Computed values

aluminum nitride, (C_{N} + O_{N}) complex | r²SCAN | minimum energy found with respect to the nearest pair for charge 0 and defect–defect distance 4.37 Å: 0.23 eV
4H-silicon carbide, complex formed by a silicon-on-carbon antisite and a vanadium-for-silicon substitution | r²SCAN | minimum energy found with respect to the nearest pair for charge +1 and defect–defect distance 3.15 Å: 0.72 eV | minimum energy found with respect to the nearest pair for charge +1 and defect–defect distance 3.61 Å: 0.99 eV | minimum energy found with respect to the nearest pair for charge +1 and defect–defect distance 4.4 Å: 0.95 eV
gallium nitride, (B_{Ga} + In_{Ga}) complex | r²SCAN | minimum energy found with respect to the nearest pair for charge 0 and defect–defect distance 4.5 Å: 0.15 eV
rhombohedral lanthanum aluminate in R3̄c, (N_{O} + N_{O}) complex | r²SCAN | minimum energy found with respect to the nearest pair for charge -2 and defect–defect distance 5.37 Å: -0.07 eV